AgNCO (R3m) by PBE0@PBE => calculated band gap E_g 4.19 eV
MgGa2I4 (C2/m) by DD-r2SCANH with spin-orbit coupling => calculated band gap E_g 3.07 eV